DFT results

α-strontium cyanamide, Ba_Sr, at the allowed chemical potentials that minimize its formation energy; r2SCAN with HSE06 band edges; formation energy ΔEf with the Fermi level at the center of the bandgap 0.24 eV
NbP(001) on Pt2Ge(10-11); r2SCAN+rVV10; shortest interfacial contact distance 2.46 Å
monoclinic PbHS [#14]; r2SCAN+rVV10; atomic volume 23.7 A^3/atom
double perovskite Ba2MnMoO6; r2SCAN+U; first moment of the normalized barium partial phonon density of states 101 cm^-1; first moment of the normalized manganese partial phonon density of states 188 cm^-1; first moment of the normalized molybdenum partial phonon density of states 263 cm^-1; first moment of the normalized oxygen partial phonon density of states 373 cm^-1
monoclinic Cs2UNp2S6 [#12]; r2SCAN+rVV10; number of electrons in occupied 5f states per Np atom 4.1; barycentre of the filled part of the Np 5f band referenced to the valence band edge Ev -0.82 eV; number of electrons in occupied 3p states per S atom 4.6; barycentre of the filled part of the S 3p band referenced to the valence band edge Ev -3.21 eV
AuSn2 [Pbca]; DFT-r2SCAN; 450 nm reflectance 71 %; 550 nm reflectance 70 %; 633 nm reflectance 70 %; 650 nm reflectance 69 %
(1 1 0) orthorhombic YGaN2 surface [#26]; DFT-r2SCAN; surface semilocal EA 2.11 eV; surface semilocal ionization energy 3.69 eV
orthorhombic NaLiCaBr4 [#74]; r2SCAN+rVV10; EFG Vzz (Na) 0.27 ×10²¹ V/m²; Na quadrupolar asymmetry parameter ηQ 0.79; absolute value of the nuclear quadrupole coupling constant of sodium 0.669 MHz; highest NQR transition frequency for Na 0.368 MHz; EFG Vzz (Li) -0.04 ×10²¹ V/m²; Li quadrupolar asymmetry parameter ηQ 0.77